Calculations on NiInSn3 (C2/m) with DFT (r2SCAN) yield a Ni 3d partial density of states at the Fermi level per eV per Ni atom of 0.28, an In 5s partial density of states at the Fermi level per eV per In atom of 0.077, an In 5p partial density of states at the Fermi level per eV per In atom of 0.17, a Sn 5s partial density of states at the Fermi level per eV per Sn atom of 0.081 and a Sn 5p partial density of states at the Fermi level per eV per Sn atom of 0.25. With DFT (r2SCAN), we obtain for PoZr (P6$_3$/mmc) a density of states at the Fermi energy including spin-orbit interaction of 0.33 per eV per atom. With DFT (r2SCAN), we obtain for amorphous SiO$_2$/largely crystalline HfO$_2$ with a mixed oxide layer of 75% Zr and 25% P (remark: a learned potential made the glass) a ΔV$_{th}$ of -0.114 V, an increase in total thickness (Δd) of 2.965 Å and a relative energy per cation (crystalline oxide = 0) of 0.038 eV. With r²SCAN with HSE06 band edges, we obtain for Al on Zr's site in CaZr(SO4)3 (R3c) a photoluminescence linewidth at 300 K for recombination of a conduction-band electron with the defect in charge state 0 of 0.88 eV. With hybrid DFT (HSE06), we obtain for Fr2ZrH6 (P-3m1) a calculated minimum vertical band gap of 2.794 eV, a Voigt–Reuss–Hill shear modulus of 7.04 GPa, a VRH-averaged elastic modulus E of 17.47 GPa, an elastic modulus C$_{11}$ of 25.98 GPa, an elastic modulus C$_{12}$ of 8.74 GPa and an elastic modulus C$_{13}$ of 5.91 GPa. With r²SCAN+rVV10, we obtain for P63/mmc Cd(0001) on Fm-3m Na2O(111), fit 2 (remark: this method failed a lab check: work of separation) an interfacial work of separation of 0.486 J m⁻². Calculations on Na$_4$Sc$_3$Se$_8$Tm (R-3m) with DFT (r2SCAN) yield a Sc–Se nearest-neighbor distance of 2.73 Å, a Tm–Se nearest-neighbor distance of 2.80 Å and a Na–Se nearest-neighbor distance of 2.94 Å. Calculations on hole-type charge carriers in AsP$_3$Sn$_2$Zn$_2$ (C2) with HSE06 with spin–orbit coupling yield a maximum power factor per unit relaxation time (PF/τ) for Seebeck magnitudes ≥ 100 μV/K at 300 K of 10 ×10¹⁰ W/(m K² s).